r²SCAN gives V3Li (Cmmm) a cell volume V of 111.5 Å³ and a number of atoms in the cell of 8.
r²SCAN-L predicts that YPdAu4 (F-43m) has a cell volume V (Z = 4) of 468.7 Å³.
GGA-PBEsol predicts that TaRhNiLi (I-4m2) has a cell volume V of 105.4 Å³, a number of atoms in the cell of 8 and a volume per atom of 13.18 Å³.
HSE gives CsInSe3 (Cc) a cell volume V of 760.0 Å³ and a number of atoms in the cell of 20.
GGA-PBEsol predicts that bcc Ti has a cell volume V (2 atoms) of 32.89 Å³.
r²SCAN gives CuBe2GaTe4 (I-4) a cell volume V (16 atoms) of 397.3 Å³.
r²SCAN gives Pd2Si (P-62m) a cell volume V (9 atoms) of 127.0 Å³.
r²SCAN+U gives SmBiAl2Mo2O12 (P-3) a cell volume V of 218.5 Å³, a number of formula units Z of 1 and a volume per atom of 12.14 Å³.
optB86b-vdW gives alpha-InCl (P213) a cell volume V (64 atoms) of 1834 Å³.
GGA-PBEsol predicts that Na2LiAg2AuC6 (C2) has a cell volume V (Z = 2) of 466.7 Å³.
r²SCAN predicts that Li2InGaSe2Te2 (P1) has a cell volume V of 447.7 Å³ and a number of formula units Z of 2.
HSE predicts that RbK2Br3 (P-3m1) has a cell volume V (6 atoms) of 232.8 Å³.